- CuBSeS [Cc], Be dopant on a B site, at the defect's most favorable μ limit: r2SCAN with HSE06 band edges formation energy at the VBM for charge state 0 0.69 eV, formation energy at the VBM for charge state -1 0.75 eV
- ScWN3 [R3c], interstitial N, in equilibrium with the phases into which the crystal would decompose: r2SCAN with HSE06 band edges (remark: further charges may be stable) formation energy at the VBM for charge state +5 -5.46 eV, formation energy at the VBM for charge state +4 -3.35 eV, formation energy at the VBM for charge state +3 -1.93 eV, formation energy at the VBM for charge state +1 1.22 eV, formation energy at the VBM for charge state 0 3.04 eV